DFT results

GaTeS$_3$ in No. 14; r2SCAN+rVV10; vib. entropy (50 K): 26.0 J/(mol K); vib. entropy (100 K): 64.0 J/(mol K); vib. entropy (200 K): 124.5 J/(mol K); vib. entropy (298 K): 168.0 J/(mol K); vib. entropy (600 K): 250.5 J/(mol K); vib. entropy (1000 K): 313.0 J/(mol K)
amorphous Ga23Te77; r2SCAN+rVV10 (remark: a learned potential made the glass); vibrational entropy at 300 K: 5.69 k_B per atom; ZPE: 19.8 meV/atom
ScNiCoIn intermetallic in No. 216; PBEsol+DMFT; electronic heat capacity coefficient: 17.476 mJ/(mol K²)
TiHfCSb in No. 187; r2SCAN; energy above the ground-state hull: 42 meV/atom; atomisation energy per atom: 6.09 eV atom⁻¹; total DOS at the Fermi energy: 0.55 per eV per atom; bare Sommerfeld coefficient: 5.16 mJ/(mol K²); D$_{calc}$: 9.26 g/cc; energy of formation including the spin-orbit interaction: -0.784 eV atom⁻¹
BaGeF in No. 166; r2SCAN; energy above the ground-state hull: 50 meV/atom; atomisation energy per atom: 4.62 eV atom⁻¹; total DOS at the Fermi energy: 0.03 per eV per atom; bare Sommerfeld coefficient: 0.21 mJ/(mol K²); D$_{calc}$: 5.29 g/cc
PdPt$_{14}$Ga intermetallic in No. 38; r2SCAN; energy above the ground-state hull: 38 meV/atom; atomisation energy per atom: 5.49 eV atom⁻¹; total DOS at the Fermi energy: 1.52 per eV per atom; bare Sommerfeld coefficient: 57.4 mJ/(mol K²); D$_{calc}$: 19.82 g/cc; energy of formation including the spin-orbit interaction: -0.087 eV atom⁻¹
CuSn with In on 4 of 10 Sn sites; r2SCAN; (V$_{compound}$ − V$_{elements}$)/V$_{elements}$: -4.00 %; formation energy: -0.0426 eV/atom; ΔE vs. competing phases: -0.00061 eV/atom
Hf$_5$Co$_8$Rh$_2$In$_5$ intermetallic in No. 87, double counting: fixed, bands: r2scan, kelvin: 600; r2SCAN+DMFT at 600 K with a fixed double counting; magnetic-ion contribution to the states at the poorer edge of the DMFT gap (0 if there is no gap or a wide band sets it): 0.00 %; electronic heat capacity coefficient by DMFT: 110 mJ/(mol K²)
manganese rhodium silicide (Mn$_2$RhSi) in No. 119; r2SCAN; energy above the ground-state hull: 72 meV/atom; atomisation energy per atom: 4.63 eV atom⁻¹; total DOS at the Fermi energy: 0.51 per eV per atom; bare Sommerfeld coefficient: 4.80 mJ/(mol K²); D$_{calc}$: 7.59 g/cc
BaAu$_3$In$_3$ intermetallic in No. 59; r2SCAN; energy above the ground-state hull: 0.0 meV/atom; atomisation energy per atom: 3.37 eV atom⁻¹; total DOS at the Fermi energy: 0.38 per eV per atom; bare Sommerfeld coefficient: 6.30 mJ/(mol K²); D$_{calc}$: 10.49 g/cc; energy of formation including the spin-orbit interaction: -0.590 eV atom⁻¹
Cu$_2$STe in No. 115; PBEsol+DMFT; electronic heat capacity coefficient: 4.992 mJ/(mol K²)
AgC$_2$N$_2$H$_4$S in No. 2; r2SCAN+rVV10; vib. entropy (50 K): 30 J/(mol K); vib. entropy (100 K): 69 J/(mol K); vib. entropy (200 K): 129 J/(mol K); vib. entropy (298 K): 174 J/(mol K); vib. entropy (600 K): 276 J/(mol K); vib. entropy (1000 K): 370 J/(mol K)